Computed values

| compound | space group | system | theory | remark | result |
|---|---|---|---|---|---|
| ZrNbWN5 | Pnma | - | r2SCAN meta-GGA | - | mass density 6.92 g/cm^3; crystal binding energy relative to isolated atoms 6.58 eV atom⁻¹ |
| Sc$_{15}$VRu$_8$Pt$_8$ | F$\bar{4}$3m | - | r2SCAN meta-GGA | - | mass density 9.65 g/cm^3; formation energy with respect to competing phases 43 meV/atom; crystal binding energy relative to isolated atoms 6.00 eV atom⁻¹; density of states at the Fermi energy 0.21 per eV per atom |
| KCdAs | P6$_3$/mmc | - | r²SCAN+rVV10 | - | mass density 4.33 g/cm^3; formation energy with respect to competing phases 33 meV/atom; crystal binding energy relative to isolated atoms 2.29 eV atom⁻¹ |
| YCo2Ga2 | I4/mmm | - | r2SCAN meta-GGA | - | mass density 7.05 g/cm^3 |
| Fe2CrAl | P4/mmm | - | r2SCAN meta-GGA | - | mass density 6.59 g/cm^3 |
| TiV$_6$W$_5$ | Immm | - | r2SCAN meta-GGA | - | mass density 12.1 g/cm^3 |
| LuAg$_3$Br$_6$ | P2/m | - | r²SCAN+rVV10 | - | mass density 5.90 g/cm^3; formation energy with respect to competing phases 9 meV/atom; crystal binding energy relative to isolated atoms 3.38 eV atom⁻¹ |
| Ag$_8$PbCd$_3$Si$_4$Te$_8$Se$_8$ | C2 | - | r²SCAN+rVV10 | - | mass density 5.86 g/cm^3; formation energy with respect to competing phases 78 meV/atom; crystal binding energy relative to isolated atoms 3.19 eV atom⁻¹ |
| HfTi$_2$C$_3$ | P$\bar{3}$m1 | ISPIN = 1 | r2SCAN meta-GGA | - | mass density 7.85 g/cm^3; crystal binding energy relative to isolated atoms 7.40 eV atom⁻¹; density of states at the Fermi energy 0.125 per eV per atom |
| Y$_4$As$_3$N | Pm$\bar{3}$m | - | r2SCAN meta-GGA | - | mass density 5.497 g/cm^3; nearest-neighbor distance averaged over all atoms 2.821 Å; lattice parameter a 5.642 Å; average distance d$_{avg}$ from N to the 6 nearest atoms 2.821 Å; average distance d$_{avg}$ from As to the 6 nearest atoms 2.821 Å |
| melt-quenched amorphous silicon aluminum oxynitride (Al/(Si+Al) = 0.49, N/(N+O) = 0.31) | - | - | r²SCAN+rVV10 | a learned potential made the glass | ρ 2.92 g/cm^3 |
| ScSb$_3$Te$_6$ | P$\bar{3}$m1 | - | r²SCAN+rVV10 | - | mass density 6.24 g/cm^3; formation energy with respect to competing phases 62 meV/atom; crystal binding energy relative to isolated atoms 3.16 eV atom⁻¹; density of states at the Fermi energy 0.03 per eV per atom |
| Ge$_x$Ir$_{1-x}$O$_2$ (x = 0.75) | P4$_2$/mnm | chemically disordered alloy | r2SCAN meta-GGA | - | mass density 7.69 g/cm^3; relative excess volume V^E/V$_{Vegard}$ 0.6 % |
| amorphous Ge27Se73 | - | - | r²SCAN+rVV10 | a learned potential made the glass | ρ 4.096 g/cm^3; Young's modulus (Y) 14.193 GPa; CN_avg 2.540; average bond length 2.375 Å; E$_{form}$ -0.164 eV atom⁻¹ |
| Sc$_2$Ru$_3$RhAl$_4$ | Amm2 | - | r2SCAN meta-GGA | - | mass density 6.74 g/cm^3; formation energy with respect to competing phases 6 meV/atom; crystal binding energy relative to isolated atoms 5.49 eV atom⁻¹; density of states at the Fermi energy 0.36 per eV per atom |
| Hf$_2$ReZn | Fm$\bar{3}$m | - | r2SCAN meta-GGA | - | mass density 14.29 g/cm^3; formation energy with respect to competing phases 53 meV/atom; crystal binding energy relative to isolated atoms 5.77 eV atom⁻¹; density of states at the Fermi energy 0.44 per eV per atom |